Computed values

compound; symmetry; functional; result
orthorhombic Hf4InAl; Cmmm; GAM; average DOS within approximately ±0.2 eV of the Fermi level 0.410 states/eV per atom
triclinic CaBi6O4(PO4)4; P-1; r2SCAN shifted to the HSE06 gap; "refractive index at 589 nm for light polarized at 31° to b 2.03; index of refraction at 53° to the a-axis for a wavelength of 589 nm 2.08; n(589 nm) nearly ⊥ ab 2.08"
cubic La6Al2O; Fm-3m; r2SCAN meta-GGA; frequency of the lowest Γ-point optical mode (negative values denote imaginary frequencies) 18.27 1/cm
monoclinic Tl3PmAc2S6; C2/m; r2SCAN+rVV10; "hole effective mass perpendicular to the ab plane 0.27 m0; hole effective mass along the a axis 0.54 m0; hole eff. mass (b direction) 0.55 m0"